DFT results

When ruthenium tantalum oxide (RuTaO5) (P-1) is calculated with r²SCAN+rVV10, the formation energy is -2.0 eV per atom.
We ran PET-MAD-S 1.6 (machine-learned potential) on LaAuGa2Al4 (P4/mmm) and found that its formation energy is -0.5 eV per atom.
When Mg4Al3Cr4AsS16 (P2/m) is calculated with r2SCAN, the formation energy is -1.2 eV per atom.
We ran r2SCAN on TaBC (Cmcm) and found that its formation energy is -0.3 eV per atom.